| Crystal | Symmetry | System | Theory | Remark | Result |
|---|---|---|---|---|---|
| CsLiN2H4S2O6 | P-1 | electrons | r2SCAN with spin–orbit coupling | - | thermopower at 600 K for a doping level of 1e+18 cm⁻³ -502 uV/K; thermopower at 600 K for a doping level of 1e+19 cm⁻³ -306 uV/K; thermopower at 600 K for a doping level of 1e+20 cm⁻³ -131 uV/K |
| 2H-WS2 | - | CB electrons | HSE06 with spin–orbit coupling | - | thermopower at 600 K for a doping level of 1e+18 cm⁻³ -709 uV/K; thermopower at 600 K for a doping level of 1e+19 cm⁻³ -511 uV/K; thermopower at 600 K for a doping level of 1e+20 cm⁻³ -314 uV/K; thermopower at 600 K for a doping level of 1e+21 cm⁻³ -131 uV/K |
| ZnIn3AsTe4 | P1 | CB electrons | HSE06 with spin–orbit coupling | - | thermopower at 600 K for a doping level of 1e+18 cm⁻³ -304 uV/K; thermopower at 600 K for a doping level of 1e+19 cm⁻³ -137 uV/K; thermopower at 600 K for a doping level of 1e+20 cm⁻³ -97 uV/K |
| pyrochlore Cd2Ta2O7 | - | CB electrons | r2SCAN with spin–orbit coupling | - | thermopower at 600 K for a doping level of 1e+18 cm⁻³ -448 uV/K; thermopower at 600 K for a doping level of 1e+19 cm⁻³ -255 uV/K; thermopower at 600 K for a doping level of 1e+20 cm⁻³ -95 uV/K |
| ZnAlSbTe | R3m | holes | r2SCAN with spin–orbit coupling | - | thermopower at 600 K for a doping level of 1e+18 cm⁻³ 526 uV/K; thermopower at 600 K for a doping level of 1e+19 cm⁻³ 333 uV/K; thermopower at 600 K for a doping level of 1e+20 cm⁻³ 163 uV/K; thermopower at 600 K for a doping level of 1e+21 cm⁻³ 56 uV/K |
| BaTeS3 | Pnma | holes | r2SCAN with spin–orbit coupling | - | thermopower at 600 K for a doping level of 1e+18 cm⁻³ 707 uV/K; thermopower at 600 K for a doping level of 1e+19 cm⁻³ 509 uV/K; thermopower at 600 K for a doping level of 1e+20 cm⁻³ 313 uV/K; thermopower at 600 K for a doping level of 1e+21 cm⁻³ 131 uV/K |
| BiB4O6(OH)3 | P-1 | holes | r2SCAN with spin–orbit coupling | - | thermopower at 600 K for a doping level of 1e+18 cm⁻³ 738 uV/K; thermopower at 600 K for a doping level of 1e+19 cm⁻³ 540 uV/K; thermopower at 600 K for a doping level of 1e+20 cm⁻³ 341 uV/K; thermopower at 600 K for a doping level of 1e+21 cm⁻³ 145 uV/K |
| Ba2LaAuO6 | Fm-3m | holes | r2SCAN with spin–orbit coupling | - | thermopower at 600 K for a doping level of 1e+18 cm⁻³ 788 uV/K; thermopower at 600 K for a doping level of 1e+19 cm⁻³ 590 uV/K; thermopower at 600 K for a doping level of 1e+20 cm⁻³ 392 uV/K; thermopower at 600 K for a doping level of 1e+21 cm⁻³ 197 uV/K |
| Sr3MgSb2O9 | P-3m1 | CB electrons | r2SCAN with spin–orbit coupling | - | thermopower at 600 K for a doping level of 1e+18 cm⁻³ -430 uV/K; thermopower at 600 K for a doping level of 1e+19 cm⁻³ -238 uV/K; thermopower at 600 K for a doping level of 1e+20 cm⁻³ -85 uV/K |
| SiSeS | Ima2 | holes | HSE06 with spin–orbit coupling | - | thermopower at 600 K for a doping level of 1e+18 cm⁻³ 720 uV/K; thermopower at 600 K for a doping level of 1e+19 cm⁻³ 522 uV/K; thermopower at 600 K for a doping level of 1e+20 cm⁻³ 325 uV/K; thermopower at 600 K for a doping level of 1e+21 cm⁻³ 136 uV/K |
| Ge4As2Te7 | R-3m | electrons | r2SCAN with spin–orbit coupling | The undoped crystal's own electrons and holes change the coefficient by 10 μV/K or more up to 10¹⁹ per cm³ at 300 K, up to 10²⁰ at 600 K and up to 10²⁰ at 900 K, and the second set's often at heavier doping and lower temperature too. Those values, of which some even have their sign reversed, hang on the gap, and on giving electrons and holes the same relaxation time. r2SCAN can close a real gap | thermopower at 600 K for a doping level of 1e+20 cm⁻³ -150 uV/K |
| HgGa4As4S | R3m | holes | HSE06 with spin–orbit coupling | - | thermopower at 600 K for a doping level of 1e+18 cm⁻³ 494 uV/K; thermopower at 600 K for a doping level of 1e+19 cm⁻³ 304 uV/K; thermopower at 600 K for a doping level of 1e+20 cm⁻³ 153 uV/K; thermopower at 600 K for a doping level of 1e+21 cm⁻³ 71 uV/K |
| CaGaB3O7 | Cmme | holes | r2SCAN with spin–orbit coupling | - | thermopower at 600 K for a doping level of 1e+18 cm⁻³ 745 uV/K; thermopower at 600 K for a doping level of 1e+19 cm⁻³ 548 uV/K; thermopower at 600 K for a doping level of 1e+20 cm⁻³ 354 uV/K; thermopower at 600 K for a doping level of 1e+21 cm⁻³ 181 uV/K |
| Bi2OSe2 | Cmc2_1 | CB electrons | r2SCAN with spin–orbit coupling | The undoped crystal's own electrons and holes change the coefficient by 10 μV/K or more up to 10¹⁸ per cm³ at 900 K, and the second set's often at heavier doping and lower temperature too. Those values hang on the gap, and on giving electrons and holes the same relaxation time. r2SCAN usually makes a gap too narrow. HSE06 gives these bands a gap of 0.79 eV | thermopower at 600 K for a doping level of 1e+18 cm⁻³ -409 uV/K; thermopower at 600 K for a doping level of 1e+19 cm⁻³ -225 uV/K; thermopower at 600 K for a doping level of 1e+20 cm⁻³ -92 uV/K |
| AgCuAl2O4 | P-6m2 | CB electrons | HSE06 with spin–orbit coupling | - | thermopower at 600 K for a doping level of 1e+18 cm⁻³ -579 uV/K; thermopower at 600 K for a doping level of 1e+19 cm⁻³ -382 uV/K; thermopower at 600 K for a doping level of 1e+20 cm⁻³ -193 uV/K; thermopower at 600 K for a doping level of 1e+21 cm⁻³ -45 uV/K |
| tetragonal TlS | I4/mcm | electrons | r2SCAN with spin–orbit coupling | The undoped crystal's own electrons and holes change the coefficient by 10 μV/K or more up to 10¹⁸ per cm³ at 600 K and up to 10¹⁹ at 900 K, and the second set's often at heavier doping and lower temperature too. Those values hang on the gap, and on giving electrons and holes the same relaxation time. r2SCAN usually makes a gap too narrow. HSE06 gives these bands a gap of 1.04 eV | thermopower at 600 K for a doping level of 1e+18 cm⁻³ -554 uV/K; thermopower at 600 K for a doping level of 1e+19 cm⁻³ -375 uV/K; thermopower at 600 K for a doping level of 1e+20 cm⁻³ -192 uV/K; thermopower at 600 K for a doping level of 1e+21 cm⁻³ -78 uV/K |
| Sr2Sb | I4/mmm | CB electrons | r2SCAN with spin–orbit coupling | The undoped crystal's own electrons and holes change the coefficient by 10 μV/K or more up to 10²⁰ per cm³ at 300 K, up to 10²¹ at 600 K and up to 10²¹ at 900 K, and the second set's often at heavier doping and lower temperature too. Those values, of which some even have their sign reversed, hang on the overlap, and on giving electrons and holes the same relaxation time. r2SCAN can close a real gap | thermopower at 600 K for a doping level of 1e+18 cm⁻³ -1 uV/K; thermopower at 600 K for a doping level of 1e+19 cm⁻³ -2 uV/K; thermopower at 600 K for a doping level of 1e+20 cm⁻³ -7 uV/K; thermopower at 600 K for a doping level of 1e+21 cm⁻³ -34 uV/K |
| C12H18BaN8O10 | C2 | holes | r2SCAN with spin–orbit coupling | - | thermopower at 600 K for a doping level of 1e+18 cm⁻³ 747 uV/K; thermopower at 600 K for a doping level of 1e+19 cm⁻³ 548 uV/K; thermopower at 600 K for a doping level of 1e+20 cm⁻³ 348 uV/K; thermopower at 600 K for a doping level of 1e+21 cm⁻³ 138 uV/K |
| BaS3 | P-421m | holes | HSE06 with spin–orbit coupling | - | thermopower at 600 K for a doping level of 1e+18 cm⁻³ 715 uV/K; thermopower at 600 K for a doping level of 1e+19 cm⁻³ 517 uV/K; thermopower at 600 K for a doping level of 1e+20 cm⁻³ 324 uV/K; thermopower at 600 K for a doping level of 1e+21 cm⁻³ 158 uV/K |
| 1:2 ordered perovskite Ba3MgTa2O9 | - | holes | HSE06 with spin–orbit coupling | - | thermopower at 600 K for a doping level of 1e+18 cm⁻³ 805 uV/K; thermopower at 600 K for a doping level of 1e+19 cm⁻³ 606 uV/K; thermopower at 600 K for a doping level of 1e+20 cm⁻³ 408 uV/K; thermopower at 600 K for a doping level of 1e+21 cm⁻³ 211 uV/K |
| CuPtAsS2 | Cmc21 | holes | HSE06 with spin–orbit coupling | - | thermopower at 600 K for a doping level of 1e+18 cm⁻³ 261 uV/K; thermopower at 600 K for a doping level of 1e+19 cm⁻³ 302 uV/K; thermopower at 600 K for a doping level of 1e+20 cm⁻³ 130 uV/K; thermopower at 600 K for a doping level of 1e+21 cm⁻³ 68 uV/K |
| AuSeO3 | P-1 | holes | r2SCAN with spin–orbit coupling | The undoped crystal's own electrons and holes change the coefficient by 10 μV/K or more up to 10¹⁸ per cm³ at 900 K, and the second set's often at heavier doping and lower temperature too. Those values hang on the gap, and on giving electrons and holes the same relaxation time. r2SCAN usually makes a gap too narrow. HSE06 gives these bands a gap of 2.17 eV | thermopower at 600 K for a doping level of 1e+18 cm⁻³ 768 uV/K; thermopower at 600 K for a doping level of 1e+19 cm⁻³ 569 uV/K; thermopower at 600 K for a doping level of 1e+20 cm⁻³ 371 uV/K; thermopower at 600 K for a doping level of 1e+21 cm⁻³ 175 uV/K |
| CsNdTe2 | R-3m | electrons | hybrid DFT (HSE06) | - | thermopower at 600 K for a doping level of 1e+18 cm⁻³ -609 uV/K; thermopower at 600 K for a doping level of 1e+19 cm⁻³ -411 uV/K; thermopower at 600 K for a doping level of 1e+20 cm⁻³ -221 uV/K; thermopower at 600 K for a doping level of 1e+21 cm⁻³ -77 uV/K |
| scheelite-type NdAsO4 | - | holes | r2SCAN with spin–orbit coupling | The holes are so heavy that they may hop rather than move in bands, which the calculation assumes | thermopower at 600 K for a doping level of 1e+18 cm⁻³ 855 uV/K; thermopower at 600 K for a doping level of 1e+19 cm⁻³ 656 uV/K; thermopower at 600 K for a doping level of 1e+20 cm⁻³ 458 uV/K; thermopower at 600 K for a doping level of 1e+21 cm⁻³ 263 uV/K |